Simulation summary

When the La-Y compound LaY₃ [P6̄m2] is calculated with r2SCAN+SOC, the conventional cell volume is 138.8 Å³ and the number of formula units Z is 1. When half-Heusler SnPtHf is calculated with r2SCAN+D4, the conventional cell volume is 253.8 Å³, the number of atoms in the cell is 12 and the volume per atom is 21.15 Å³. We ran hybrid DFT (HSE06) on Ti₆O (titanium oxide) [P3̄1m] and found that its conventional cell volume is 105.3 Å³ and its number of atoms in the cell is 7. We ran WC on the Rh-Al compound RhAl₃ [P4/mmm] and found that its conventional cell volume (4 atoms) is 60.37 Å³. We ran DFT-LDA on Rb₂NaHgF₆ (rubidium sodium mercury fluoride) [Fm3̄m] and found that its conventional cell volume is 632.2 Å³ and its number of formula units Z is 4. When RbPrSe₂ (rubidium praseodymium selenide) [R3̄m] is calculated with DFT (PBE), the conventional cell volume (hexagonal axes, Z = 3) is 406.3 Å³. We ran DFT (r2SCAN) on Mn₆InGaC₂ (manganese indium gallium carbide) [Fm3̄m] and found that its conventional cell volume (40 atoms) is 521.6 Å³. We ran DFT (r2SCAN) on Al₁₂Si (aluminum silicide) [Im3̄] and found that its conventional cell volume (26 atoms) is 430.8 Å³.